| compound | system | functional | remark | vertical level above valence band (charge 0 to +1) [eV] | vertical level below conduction band (charge 0 to +1) [eV] | vertical level above valence band (charge 0 to -1) [eV] | vertical level below conduction band (charge 0 to -1) [eV] |
|---|---|---|---|---|---|---|---|
| O66.67Si33.33 glass | Cl-on-O substitution, average over sites | HSE06 hybrid DFT | this method missed its lab check; a learned potential made the glass; HSE06 spreads holes too much in silica; only 3 of 6 sites gave a value | 2.17 | 5.34 | 7.44 | 0.07 |